Calculated properties

V5C4N (space group R-3m) / DFT-HSE06 / cell volume V (hexagonal axes) 258.6 Å³ / number of formula units Z 3
K2FePu3O12 (space group C2/m) / r²SCAN+U / cell volume V 563.8 Å³ / number of atoms in the cell 36